When In incorporated on the Co sublattice (InCo) (site 1 of 2) in Co3Se4O10Cl2 (space group C2/m) (substitution level 1/6) is calculated with HISS (remark: doubtful), the calculated widest gap near the Fermi level is 2.402 eV.
When CaAgAu (space group Pnma) is calculated with r2SCAN meta-GGA, the states at the Fermi level is 0.36 per eV per atom.
We ran r2SCAN meta-GGA on Ti4CrC5 (space group R-3m) and found that its shear modulus is 182 GPa, its Young's modulus is 443 GPa, its Poisson ratio is 0.22, its density is 5.12 g/cm³, its hydrostatic bulk modulus is 262 GPa and its universal anisotropy index is 0.01.
We ran HSE06 + spin-orbit coupling on electron carriers in CaTiSi2O7 (space group C2) (remark: The electrons are so heavy that they may hop rather than move in bands, which the calculation assumes) and found that its Seebeck coefficient at 300 K (doping 1e+18 per cm³) is -765 μV/K, its Seebeck coefficient at 300 K (doping 1e+19 per cm³) is -566 μV/K, its Seebeck coefficient at 300 K (doping 1e+20 per cm³) is -369 μV/K and its Seebeck coefficient at 300 K (doping 1e+21 per cm³) is -179 μV/K.